DFT results

MACE-MPA-0 (machine-learned potential) run on CoRu6 in R-3m finished: Voigt–Reuss–Hill shear modulus = 182.7 GPa, Young's modulus E in the Hill approximation = 453.0 GPa, elastic stiffness constant C11 = 591.5 GPa, elastic stiffness constant C12 = 177.4 GPa, elastic stiffness constant C13 = 130.3 GPa, elastic stiffness constant C33 = 559.6 GPa
r2SCAN+SOC run on CaRhAsO₆ in P3̄1c, No. 163 finished: magnetic anisotropy constant K = -2.82 MJ/m³, anisotropy energy E_ani = -1.9 meV per magnetic atom, spin-only magnetisation = 0.21 T
r2SCAN+rVV10 run on BSeF in R3m, at 300 K finished: 100 × F_cubic/F_harmonic at classical thermal displacements = 15
DFT-r2SCAN run on VCoNiZn in P4mm finished: d ln M/d ln V = 0.45, inverse volume compressibility = 181 GPa
DFT-r2SCAN run on Sc₂MnPd in P4/mmm, No. 123 finished: interband contribution to ε_2 at 3 eV = 7.2, interband contribution to ε_2 at 5 eV = 8.7
HSE06+D3(BJ) run on Sn2SSeTe2 in P3m1 finished: elastic stiffness constant C33 = 42.67 GPa, elastic stiffness constant C44 = 17.76 GPa, ν_VRH = 0.270
DFT-r2SCAN run on Ta₂NiSi in Amm2, No. 38 finished: n(Ta 5d) per atom summed over filled states = 4.1, E_F-referenced center of mass of the occupied Ta 5d partial DOS = -2.45 eV, n(Ni 3d) per atom summed over filled states = 8.8, E_F-referenced center of mass of the occupied Ni 3d partial DOS = -2.53 eV, n(Si 3p) per atom summed over filled states = 3.0, E_F-referenced center of mass of the occupied Si 3p partial DOS = -3.98 eV
r2SCAN+rVV10 run on SiO₂(100) (P4₁2₁2) deposited on tetragonal InGaAs₂(100) [zincblende (110)] finished: d_min (film–substrate) = 1.82 Å
r2SCAN+rVV10 run on amorphous 40.8Al₂O₃-59.2TiO₂ (mol%) (remark: a learned potential made the glass) finished: Cahill-Watson-Pohl minimum thermal conductivity at T = 300 K = 1.3 W/m-K, Cahill-Pohl minimum thermal conductivity at high temperature = 1.7 W/m-K, P-wave velocity V_P = 7.26 km s⁻¹, transverse sound velocity = 3.87 km s⁻¹
r2SCAN+SOC run on Sr₂BiAlS₅ in Cmc2₁, No. 36 finished: intrinsic Seebeck coefficient at 900 K with DOS scattering = -502 μV K⁻¹
DFT-r2SCAN run on Sc₂Cu₃Ga₄ in Cmce, No. 64 finished: V_zz(Sc) = 2.63 ×10²¹ V/m², η_Q(Sc) = 0.53, size of the Sc NMR quadrupolar coupling C_Q = 14.0 MHz, highest Sc NQR frequency = 2.91 MHz
r2SCAN+SOC run on CsAuTe in Pmma, No. 51 finished: thermoelectric power of the undoped crystal parallel to the a axis at 900 K = -491 μV K⁻¹, thermoelectric power of the undoped crystal parallel to the b axis at 900 K = -134 μV K⁻¹, thermopower S (undoped, c direction, 900 K) = -609 μV K⁻¹